First-principles data

[r2SCAN] ZnTi4Si2B4 (space group Cmmm): logarithmic mean energy of the phonons that couple = 29.2 meV, product of λ and the phonons' mean square energy in r2SCAN = 506 meV²
[PBEsol] InSb2Te4 (space group R-3m): logarithmic mean energy of the phonons that couple = 8.5 meV, London penetration depth without defects = 69 nm, coherence length without defects = 82 nm, spread of the superconducting gap over the Fermi surface = 23 %, product of λ and the phonons' mean square energy = 87 meV²